Crystal & Space group & Case & Theory & Remark & Specific surface energy [J/m^2] \\
\hline
α-Co2Si(1 0 0) & - & Co termination above Co and Si & r2SCAN & - & 2.34 \\
BiNa3O3(3 1 0) & I-43m, #217 & - & r2SCAN & - & 0.40 \\
α-quartz GeO2 & P3121 & (10-11) surface, 10.3 Å film & r2SCAN & - & 1.47 \\
Rb2CaBr4 & C2/m & (001) surface, 8.1 Å film & r2SCAN+rVV10+SOC & doubtful: it includes the strain energy of another functional's geometry & 0.23 \\
Ga2Mg5Ba(0 0 1) & Immm, #71 & - & r2SCAN & - & 0.78 \\
MoSmO4F(0 1 0) & P2_1/c, #14 & - & r2SCAN & - & 0.48 \\
NiPo(10-10) & P6_3/mmc, #194 & film thickness 7.2 Å & HSE06 & doubtful: it includes the strain energy of another functional's geometry & 0.41 \\
Hf2HgYN2(20-21) & P6_3/mmc, #194 & - & r2SCAN & - & 1.68 \\
MnSe2O5 & C2/c & (001) surface, 10.2 Å film & PBEsol & - & 0.20 \\
TaAl3 & Pm-3m & (111) surface & r2SCAN & - & 0.84 \\
CaAl2Se2S2 & Ama2 & (211) surface & r2SCAN & - & 0.48 \\
Ba2MgAs2 & Cmc21 & (010) surface, ending in Ba over As & r2SCAN+rVV10 & - & 0.77 \\
TaGaPbSrO6(02-21) & R3, #146 & - & r2SCAN & - & 1.04 \\
PdTl4I6(1 0 1) & P4/mnc, #128 & - & r2SCAN+rVV10 & - & 0.20 \\
Hf3O(11-20) & P6_322, #182 & film thickness 5.5 Å & HISS & doubtful: it includes the strain energy of another functional's geometry & 2.64 \\
MnScGe(1 0 0) & P4/nmm, #129 & film thickness 9.5 Å & r2SCAN & doubtful: it includes the strain energy of another functional's geometry & 1.72 \\
MoNaSi2O6(1 0 0) & P-1, #2 & - & r2SCAN & - & 1.34 \\
NiHfGe(10-10) & P6_3mc, #186 & film thickness 10.5 Å & r2SCAN & - & 2.38 \\
Ag5Cu2 & R-3m & (11-20) surface, 5.6 Å film & EAM (force field) & - & 1.16 \\
SnSrS2(1 0 0) & P2_1/c, #14 & S termination above Sn and S & r2SCAN+rVV10 & - & 0.51 \\
ScHfZrN3 & P3m1 & (10-13) surface & r2SCAN & - & 1.95 \\
AlGa3BAs5(0 1 0) & Cm, #8 & film thickness 7.7 Å & HSE06 & - & 0.65 \\
Mo3Se4(11-20) & R-3, #148 & Se termination above Se & r2SCAN & - & 0.42 \\
Cu7Ag2(0 0 1) & Immm, #71 & film thickness 12.5 Å & PET-OMat-S (machine-learned potential) & - & 0.91 \\
Os3CoSi6(1 1 0) & P-4c2, #116 & - & r2SCAN & - & 1.74 \\
Pb2AcNaS4(1 0 0) & I4/mmm, #139 & film thickness 8.9 Å & PET-OMat-S (machine-learned potential) & - & 0.31 \\
CuPrSb2(0 0 1) & P4/nmm, #129 & a half layer of Sb termination above Pr & r2SCAN & - & 0.81 \\
AlCo2Fe2(0001) & R-3m, #166 & - & r2SCAN & - & 2.70 \\
ordered Ge0.3125Si0.6875(1 1 1) & P1, #1 & - & r2SCAN & may be polar & 1.45 \\
CdAgPt2(2 1 3) & I4/mmm, #139 & - & r2SCAN & - & 1.38 \\
BiAl2P(1 0 2) & I-42d, #122 & - & r2SCAN+rVV10 & - & 0.79 \\
BiTh(2 2 1) & Pm-3m, #221 & - & r2SCAN & - & 0.77 \\